Calculated properties

| formula | space group | system | theory | remark | result | experimental value |
|---|---|---|---|---|---|---|
| tungsten oxide (WO3) | Pm-3m | - | r²SCAN | - | electron effective mass mn* (density of states) 2.0 mₑ; effective density of states in the conduction band at 300 K 7e+19 per cm³; energy separation between the two lowest conduction bands 0.00 eV; effective mass of holes 1.9 mₑ; effective hole mass for density of states calculations 10 mₑ; Nv at 300 K 8.3e+20 per cm³ | - |
| Pd3B(001)/antimony trisulfide (100) junction | - | - | r2SCAN+rVV10 | - | shortest nearest-neighbour distance across the interface 1.86 Å; interface dipole 0.27 eV | - |
| CuNbO3 | C2 | - | r²SCAN | - | computed band gap Eg 1.24 eV | CuNbO3 (phase not stated): band gap 2.0 eV (approximate) |
| SrPd2In intermetallic | Pna21 | - | r2SCAN+rVV10 | - | bulk modulus B 82 GPa | - |
| CeAg3I8 | R-3m | - | r2SCAN+rVV10 | - | on-site magnetic moment m_Ag 0.08 Bohr magnetons | - |
| Sn3GeS2Se6 | P3m1 | +1.6% biaxial strain in the (0001) plane, other dimensions held | MACE-MPA-0+D3(BJ) (machine-learned potential) | - | lowest q = 0 optical phonon frequency ν_opt (minus sign if imaginary) 13.90 1/cm | - |
| lanthanum copper oxide (La3CuO6) | Cmc21 | - | r²SCAN | - | magnetic polarization J 0.15 T | - |
| Sb2OTe2 | C2/m | - | r2SCAN+SOC | The undoped crystal's own electrons and holes change the coefficient by 10 μV/K or more up to 10¹⁹ per cm³ at 300 K, up to 10²⁰ at 600 K and up to 10²⁰ at 900 K, and the second set's often at heavier doping and lower temperature too. Those values, of which some even have their sign reversed, hang on the gap, and on giving electrons and holes the same relaxation time. r2SCAN usually makes a gap too narrow. HSE06 gives these bands a gap of 0.35 eV | intrinsic Seebeck coefficient along the direction of highest electrical conductivity at 300 K -428 uV/K; intrinsic Seebeck coefficient along the direction of highest electrical conductivity at 600 K -279 uV/K; intrinsic Seebeck coefficient along the direction of highest electrical conductivity at 900 K -228 uV/K; undoped Seebeck coefficient along the second-best conducting direction at 300 K 391 uV/K; undoped Seebeck coefficient along the second-best conducting direction at 600 K 285 uV/K; undoped Seebeck coefficient along the second-best conducting direction at 900 K 251 uV/K | - |
| Zr4C3N | R-3m | copper in an interstitial position (Cu_i) | r²SCAN | - | binding energy of an extra copper atom to the host lattice -5.14 eV; volume change on inserting one Cu atom 14.6 Å³; Δμ_tot of the cell upon incorporation of a single Cu atom 0.00 Bohr magnetons | - |
| sodium barium gallium sulfide (NaBaGaS3) | Pnma | - | r2SCAN shifted to the HSE06 gap | - | a-axis refractive index at 589 nm 2.22; index of refraction along b at a wavelength of 589 nm 2.15; refractive index at 589 nm for light polarized along c 2.21 | - |
| HfTa2Te6 | C2/m | - | r2SCAN+rVV10 | - | logarithmic derivative of the magnetic moment with respect to volume 6.18; bulk modulus under hydrostatic loading 28.8 GPa | - |
| ScZr2NiCu2Al3 | Amm2 | - | r²SCAN | - | principal EFG component Vzz at the Cu site -2.80 ×10²¹ V/m²; EFG asymmetry parameter η at the Cu site 0.84; Cu quadrupolar coupling constant CQ (absolute value) 14.9 MHz; highest-frequency Cu NQR line 8.28 MHz | - |
| SrAg2GaGe | Imm2 | - | HSE | - | mean atomic volume 22.2 Å³/atom | - |
| yttrium rhodium tin silicide (Y3Rh9Sn3Si2) | P-62m | neutral silicon vacancy defect (Vac_Si), 34 atoms per supercell, pure elements as reference | MACE-MPA-0 (machine-learned potential) | - | defect formation energy 2.77 eV | - |
| Ag3Cu3Sn2 intermetallic | R3m | under 6 GPa | SCAN | - | computed band gap Eg 0.00 eV | - |
| Y4Ag3Au | P4/mmm | (100) surface, ending in half a plane of Y over Ag3Au | r²SCAN | - | mean of the two principal surface stresses (tension positive) 0.6 N/m | - |
| vanadium germanide (VGe2) | P6222 | - | r²SCAN | - | highest magnetic moment on any atom 0.44 Bohr magnetons; magnetic polarization J 0.11 T; abs((N_↑ − N_↓)/(N_↑ + N_↓)) at EF 34 %; min(E_non-FM) − EFM 8 meV per magnetic atom | - |
| ordered GeTe0.75S0.25 | P2/c | holes | r2SCAN+SOC | The undoped crystal's own electrons and holes change the coefficient by 10 μV/K or more up to 10¹⁸ per cm³ at 600 K and up to 10¹⁹ at 900 K, and the second set's often at heavier doping and lower temperature too. Those values hang on the gap, and on giving electrons and holes the same relaxation time. r2SCAN usually makes a gap too narrow. HSE06 gives these bands a gap of 0.65 eV | largest ratio of power factor to scattering time at 300 K 29 ×10¹⁰ W/(m K² s); largest ratio of power factor to scattering time at 600 K 76 ×10¹⁰ W/(m K² s); largest ratio of power factor to scattering time at 900 K 110 ×10¹⁰ W/(m K² s) | - |
| potassium copper fluoride (KCuF3) | P4/mbm | - | r²SCAN | - | phonon cutoff frequency 558 1/cm; maximum ωLO(Γ) 558 1/cm; average phonon frequency 221 1/cm; Debye temperature ΘD based on the mean phonon frequency ⟨ω⟩ 424 K; widest gap in the phonon density of states 0 1/cm; zero-point energy 41.1 meV atom⁻¹ | - |
| ordered Mn2Ga0.5Al2.5 | C2/m | - | WC | - | average DOS within approximately ±0.2 eV of the Fermi level 0.575 states/eV per atom; spin polarization near the Fermi level -28.92 %; maximum site-projected spin moment 2.400 Bohr magnetons | - |
| magnesium tungsten oxide (MgW2O6) | Pmn21 | - | r2SCAN+U | - | splitting between the top valence band and the next same-spin band 0.25 eV | - |
| ScAlN2 | Pmc21 | - | HSE | - | electron complexity factor (HSE06) 1.1; effective mass m* of electrons along the axis of smallest mass from the HSE06 hybrid functional 0.78 mₑ; HSE06 electron effective mass along the heaviest direction 0.96 mₑ; minimum same-k energy spacing from the lowest conduction band to the next near the conduction band minimum in HSE06 0.30 eV; assured Nv*K* for electrons (HSE06) 1; assured electron density-of-states effective mass (HSE06) 0.40 mₑ | - |
| barium gold tin phosphide (Ba2Au2SnP) | P-6m2 | - | r²SCAN | - | mean Bader basin volume V_Bader of Ba 27.6 Å³; mean Bader basin volume V_Bader of Au 30.1 Å³; mean Bader basin volume V_Bader of Sn 31.6 Å³; mean Bader basin volume V_Bader of P 27.6 Å³ | - |
| indium antimonide (In7Sb) | Fm-3m | - | r²SCAN | - | mean Bader basin volume V_Bader of In 26.0 Å³; mean Bader basin volume V_Bader of Sb 31.8 Å³ | - |
| ordered Mg0.5Cd0.5Te | P3m1 | nickel dopant on a magnesium site (Ni_Mg) | HSE | - | acceptor level (0/-1) above Ev 1.38 eV; acceptor level (0/-1) below Ec 0.85 eV | - |
| barium lanthanum indium sulfide (Ba2LaInS5) | Cmc21 | - | r2SCAN+rVV10 | - | spontaneous polarization Ps 29.2 μC cm⁻²; upper bound on the polarization switching barrier 71.6 meV atom⁻¹; upper bound on the polar well depth 71.6 meV atom⁻¹; intrinsic coercive field Ec (upper bound) 45.4 MV/cm; total-energy difference E(nonpolar reference) − E(polar) 71.6 meV atom⁻¹ | - |
| CaCu2S2 | Pnma | - | r2SCAN+SOC | - | r2SCAN gap with SOC 1.20 eV | - |
| hafnium iodide (HfI4) | C2/c | tantalum dopant on a hafnium site (Ta_Hf) | r2SCAN+rVV10 with HSE06 band edges | - | donor level (+1/0) above Ev 1.35 eV; donor level (+1/0) below Ec 1.51 eV; acceptor level (0/-1) above Ev 2.38 eV; acceptor level (0/-1) below Ec 0.49 eV | - |
| thallium vanadium oxide (TlV3O8) | P21/m | at a temperature of 300 K | r²SCAN | - | κL,a 1.7 W/m·K; lattice thermal conductivity along [010] 1.3 W/m·K; c-axis lattice thermal conductivity 0.46 W/m·K | - |
| Mg3Rh2Cu2CdSb4 | Pm | (101) surface | r²SCAN | on the Sb side of (101), next to Rh | final-state energy for H2 dissociation onto adjacent sites (r2SCAN) 0.10 eV | - |
| Zn3(AsO4)2 | P21/c | zinc vacancy defect (Vac_Zn), 4e position (0.02, 0.14, 0.61), grown under conditions most conducive to this defect | r2SCAN with HSE06 band edges | - | energy of formation for net charge +2 with the electron chemical potential at the VBM 1.62 eV; energy of formation for net charge +1 with the electron chemical potential at the VBM 2.95 eV; energy of formation for net charge 0 with the electron chemical potential at the VBM 3.92 eV; energy of formation for net charge -1 with the electron chemical potential at the VBM 5.17 eV; energy of formation for net charge -2 with the electron chemical potential at the VBM 7.05 eV | - |
| Cd2HfO4 | C2/m | - | r²SCAN | - | cell parameter a 11.13 Å; unit-cell parameter b 3.277 Å; lattice constant c 5.735 Å; density 8.188 g/cm3; nearest-neighbor distance averaged over all atoms 2.103 Å; β (conventional cell) 115.0 degrees | - |